Calculated properties

Task: estimate the DFT-r2SCAN result for CCoHo [P42/mmc, No. 131].
Answer: highest spin magnetic moment μ_spin in any atom-centred sphere with 4f moments left out 1.32 μ_B and energy of the lowest competing magnetic order relative to the lowest altermagnetic order -137 meV per magnetic atom

Q: What does DFT-r2SCAN give for SmCr2Si2 [I4/mmm]?
A: The highest spin magnetic moment μ_spin in any atom-centred sphere with 4f moments left out is 2.98 μ_B.

Task: estimate the DFT-r2SCAN result for Co2Ge3Ho3 [Cmcm, No. 63].
Answer: highest spin magnetic moment μ_spin in any atom-centred sphere with 4f moments left out 1.26 μ_B and energy of the lowest competing magnetic order relative to the lowest altermagnetic order -40 meV per magnetic atom

Q: What does DFT-r2SCAN give for AlMnS7Sm3 [P63, No. 173]?
A: The highest spin magnetic moment μ_spin in any atom-centred sphere with 4f moments left out is 4.20 μ_B, the average spin splitting within 1 eV below the valence band maximum is 0.019 eV, the average spin splitting in the lowest 1 eV of unoccupied states is 0.022 eV and the energy of the lowest competing magnetic order relative to the lowest altermagnetic order is 0.1 meV per magnetic atom.